[DFT (r2SCAN)] BaZnGa (C2/m): imaginary part of the interband dielectric function at 0.5 eV = 31, imaginary part of the interband dielectric function at 0.75 eV = 30, imaginary part of the interband dielectric function at 1 eV = 27, imaginary part of the interband dielectric function at 1.25 eV = 21, imaginary part of the interband dielectric function at 1.5 eV = 15, imaginary part of the interband dielectric function at 2 eV = 14
[r2SCAN with HSE06 band edges] monoclinic HfO2, Pd interstitial (Pd(i)): charge-state transition level (3+/2+) referenced to the VBM = 0.36 eV, charge-state transition level (3+/2+) under the CBM = 5.33 eV, charge-state transition level (2+/+) referenced to the VBM = 2.93 eV, charge-state transition level (2+/+) under the CBM = 2.75 eV, charge-state transition level (+/0) referenced to the VBM = 3.04 eV, charge-state transition level (+/0) under the CBM = 2.65 eV
[DFT (r2SCAN)] Ba2Ga4AlGe3 (P-4m2): L* value = 81, redness (a*) = -1, yellowness (b*) = -2, CIELAB chroma = 3
[DFT (PBEsol)] RuPt3 (P4/mmm): calculated bandgap = 0.00 eV
[r2SCAN+U] LiVSi2O6 (C2/c): incompressibility = 133 GPa
[hybrid DFT (HSE06)] Cr5O12 (Pbcn): largest local moment = 2.39 Bohr magnetons, saturation magnetisation μ_0M_s = 0.00 T, energetic preference for ferromagnetism over the lowest-lying alternative ordering = -12 meV per magnetic atom
[DFT (r2SCAN)] CaY2ZrO6 (R3): average Ca vibrational frequency ω_av = 238 cm-1, average Y vibrational frequency ω_av = 191 cm-1, average Zr vibrational frequency ω_av = 229 cm-1, average O vibrational frequency ω_av = 400 cm-1
[r2SCAN+U] (1 0 -1) Sr2FeTaO6 surface (P2_1/c), terminated by 2 O, with O beneath, from the bulk band edges: surface ionization potential = 6.47 eV
[r2SCAN+U] Ni2GaGeO6 (R3): net magnetization = 0.30 μ_B/atom
[DFT (r2SCAN)] CuAgZnGa (P4mm): free-carrier plasma frequency = 8.33 eV, Fermi-surface rms average of v_F = 12.9 ×10⁵ m/s, resistivity–mean free path product (ρλ) = 9.57 ×10⁻¹⁶ Ω m², minimum plasma frequency = 8.25 eV, maximum plasma frequency = 8.50 eV, ρ_0λ along the best axis = 9.39 ×10⁻¹⁶ Ω m²
[DFT (r2SCAN)] LiNbO3-type ZnTiO3 (R3c): EFG V_zz (Zn) = 3.77 ×10²¹ V/m², (V_xx − V_yy)/V_zz at the Zn site = 0.00, magnitude of e²qQ/h at the Zn site = 11.1 MHz, highest NQR transition frequency for Zn = 3.33 MHz, EFG V_zz (Ti) = 1.82 ×10²¹ V/m², (V_xx − V_yy)/V_zz at the Ti site = 0.00
[DFT (r2SCAN)] Ir2ZnSi (Fm-3m): DOS at E_F with SOC = 0.31 per eV per atom, spin-orbit-corrected cohesive energy E_coh = 5.14 eV atom⁻¹
[r2SCAN+rVV10] Y2O3 (110) with a K2Pt (110) overlayer: separation work = 1.01 J/m^2, minimum interfacial distance = 2.57 Å, interfacial dipole energy = -0.217 eV
[DFT (r2SCAN)] ScNi2Al (P63/mmc): number of 3d electrons per scandium atom in filled states = 2.0, DOS-weighted average of E − E_F over occupied Sc 3d states = -2.32 eV, number of 3d electrons per nickel atom in filled states = 8.9, DOS-weighted average of E − E_F over occupied Ni 3d states = -1.99 eV, number of 3p electrons per aluminum atom in filled states = 2.6, DOS-weighted average of E − E_F over occupied Al 3p states = -2.93 eV
[DFT (r2SCAN)] Rh5PdZn6 (Cmmm): cell volume per atom = 13.4 Å3/atom
[DFT (r2SCAN)] AgMnSe2 (R3m): elastic constant C11 = 82.2 GPa, elastic constant C12 = 40.2 GPa, elastic constant C13 = 53.9 GPa, elastic constant C33 = 127 GPa, elastic constant C44 = 7.4 GPa, elastic constant C14 = -8.2 GPa
[DFT (r2SCAN)] Ti3Ga7 (C2/m): calculated bandgap = 0.00 eV
[r2SCAN+rVV10] C9H6F3N (P2_1/c): avg. Bader charge (C) = 0.31 e, avg. Bader charge (H) = 0.10 e, avg. Bader charge (N) = -1.31 e, avg. Bader charge (F) = -0.68 e
[DFT (r2SCAN)] La3PdIn11 (P4/mmm): EFG V_zz (Pd) = -1.25 ×10²¹ V/m², (V_xx − V_yy)/V_zz at the Pd site = 0.00, magnitude of e²qQ/h at the Pd site = 19.9 MHz, highest NQR transition frequency for Pd = 5.96 MHz
[DFT (r2SCAN)] VFe2Ir (F-43m): modulus of rigidity = 89 GPa, Young's modulus (Y) = 234 GPa
[DFT (r2SCAN)] Y6AsP3Se2 (C2/m): ΔE_f = -2.00 eV atom⁻¹
[DFT (r2SCAN)] Mg6Pd2Au (P4_2/mnm): cell volume per atom = 18.0 Å3/atom
[r2SCAN+rVV10] Y8NTe4Se3 (R-3m): EFG V_zz (N) = 0.13 ×10²¹ V/m², (V_xx − V_yy)/V_zz at the N site = 0.00, magnitude of e²qQ/h at the N site = 0.062 MHz, highest NQR transition frequency for N = 0.047 MHz, EFG V_zz (Se) = 3.77 ×10²¹ V/m², (V_xx − V_yy)/V_zz at the Se site = 0.56
[DFT (r2SCAN)] SrAgGe (P-6m2): cell volume per atom = 24.9 Å3/atom